First-principles data

| Crystal | Symmetry | Method | Vibrational entropy (50 K) [J/(mol K)] | Vibrational entropy (100 K) [J/(mol K)] | Vibrational entropy (200 K) [J/(mol K)] | Vibrational entropy (298 K) [J/(mol K)] | Vibrational entropy (600 K) [J/(mol K)] | Vibrational entropy (1000 K) [J/(mol K)] | expt. |
|---|---|---|---|---|---|---|---|---|---|
| monoclinic potassium copper sulfide (KCu3S2) | C2/m, monoclinic | DFT-r2SCAN | 33.0 | 88.2 | 170.4 | 225.0 | 326.4 | 402.0 | - |
| tetragonal zinc iron fluoride (ZnFe2F6) | P42/mnm, tetragonal | r2SCAN+U | 14.4 | 57.6 | 149.4 | 222.3 | 366.3 | 478.8 | - |
| TiP-type zirconium monoarsenide (ZrAs) | P63/mmc, hexagonal | DFT-r2SCAN | 4.6 | 19.0 | 45.0 | 63.2 | 96.8 | 122.0 | - |
| orthorhombic Ho2SiO4Se | Pbcm, orthorhombic | DFT-r2SCAN | 16.8 | 53.6 | 122.4 | 176.8 | 294.4 | 390.4 | - |
| TmCuW2O8 | P2/c | DFT-r2SCAN | 28 | 80 | 180 | 263 | 440 | 586 | - |
| hexagonal Mo2Te3Se | P-6m2, hexagonal | r2SCAN+rVV10 | 21.0 | 67.8 | 147.6 | 201.6 | 303.0 | 378.6 | - |
| trigonal CdZnSeS | P3m1, trigonal | DFT-r2SCAN | 23.6 | 57.6 | 111.6 | 148.0 | 215.6 | 266.0 | - |
| Ba2CaCuCr2F14 | C2/c | r2SCAN+U | 44 | 146 | 346 | 502 | 820 | 1068 | - |
| orthorhombic Zr3O3N2 | Cmcm, orthorhombic | DFT-r2SCAN | 6.4 | 29.6 | 88.8 | 142.4 | 260.8 | 357.6 | - |
| monoclinic La(SO4)Cl | P21/c, monoclinic | DFT-r2SCAN | 15.4 | 49.7 | 109.9 | 155.4 | 252.7 | 335.3 | - |
| monoclinic platinum tin sulfide (PtSnS4) | C2/m, monoclinic | r2SCAN+rVV10 | 13.8 | 43.8 | 108.6 | 158.4 | 256.2 | 331.2 | - |
| hexagonal LaCl3 | P63/m | r2SCAN+rVV10 | 13.6 | 46.0 | 100.4 | 137.2 | 204.8 | 255.6 | standard entropy = 32.88 cal/(mol K) (298.15 K, cryogenic heat-capacity calorimetry) |
| cubic manganese vanadium selenide (MnV4Se8) | F-43m, cubic | DFT-r2SCAN | 39 | 136 | 306 | 422 | 641 | 805 | - |
| rhombohedral Lu6UO12 | - | DFT-r2SCAN | 38 | 124 | 291 | 431 | 724 | 956 | - |
| SrSn3Se4 | Pm | r2SCAN+rVV10 | 65.6 | 158.4 | 280.8 | 357.6 | 495.2 | 596.8 | - |
| trigonal barium platinum rhodium oxide (BaPtRhO6) | P312, trigonal | DFT-r2SCAN | 23.4 | 61.2 | 134.1 | 196.2 | 331.2 | 441.0 | - |
| tetragonal sodium platinum hydride (Na2PtH4) | I4/mmm, tetragonal | DFT-r2SCAN | 18.9 | 49.7 | 99.4 | 135.8 | 217.7 | 291.2 | - |
| CsPdAlF6 | Pnma | DFT-r2SCAN | 35.1 | 86.4 | 175.5 | 244.8 | 386.1 | 496.8 | - |
| orthorhombic strontium gallium nitride (Sr3Ga2N4) | Pnna, orthorhombic | DFT-r2SCAN | 20.7 | 68.4 | 157.5 | 225.9 | 368.1 | 478.8 | - |
| monoclinic lithium tantalum oxide (Li2TaO3) | C2/m, monoclinic | DFT-r2SCAN | 6.0 | 23.4 | 68.4 | 109.2 | 199.8 | 273.0 | - |
| hexagonal barium iron tungsten oxide (Ba3Fe2WO9) | P63mc, hexagonal | r2SCAN+U | 32 | 105 | 248 | 360 | 591 | 776 | - |
| trigonal CsSb(PO4)2 | P-3, trigonal | DFT-r2SCAN | 28 | 73 | 157 | 229 | 391 | 530 | - |
| rhombohedral nickel(II) perchlorate (Ni(ClO4)2) | R-3, rhombohedral | r2SCAN+rVV10 | 15 | 54 | 129 | 190 | 336 | 461 | - |
| SrSc2S4 | Pnma | DFT-r2SCAN | 12.6 | 53.2 | 135.8 | 196.0 | 312.2 | 400.4 | - |
| cubic tungsten iron silicide (WFeSi) | F-43m, cubic | DFT-r2SCAN | 3.0 | 14.4 | 42.9 | 66.6 | 114.9 | 152.1 | - |
| monoclinic Bi2(SeO4)(TeO3)2 | C2/c, monoclinic | DFT-r2SCAN | 56 | 140 | 279 | 387 | 612 | 795 | - |
| monoclinic C4H10Hg2O6P2 | P21/c, monoclinic | r2SCAN+rVV10 | 55 | 127 | 247 | 341 | 576 | 802 | - |
| CaInAlS4 | Cmcm | DFT-r2SCAN | 23.1 | 67.2 | 146.3 | 205.1 | 319.2 | 406.7 | - |
| trigonal zirconium telluride (Zr5Te6) | P-3m1, trigonal | r2SCAN+rVV10 | 57 | 164 | 323 | 427 | 615 | 755 | - |
| rhombohedral gallium aluminum oxide (Ga3AlO6) | R-3, rhombohedral | DFT-r2SCAN | 4 | 24 | 86 | 148 | 292 | 413 | - |
| monoclinic C4H12O3P2 | C2/c, monoclinic | r2SCAN+rVV10 | 27 | 76 | 166 | 239 | 426 | 611 | - |
| triclinic barium titanium nitride (Ba5Ti2N6) | P-1, triclinic | DFT-r2SCAN | 51 | 136 | 274 | 377 | 581 | 742 | - |